compound, symmetry, case, theory, volume [Å³ per atom]
Sr2PtH4, I4/mmm, (001) plane strained biaxially by -1%, vdW-DF3-opt1, 13.9
LaY3Bi8Ta4O28, P2/m, -, r2SCANh, 14.6
La2Y2PSbBi2, P2/m, -, DFT-r2SCAN, 31.5
COTe, R3m, +1% uniaxial strain along [11-20], rVV10, 26.4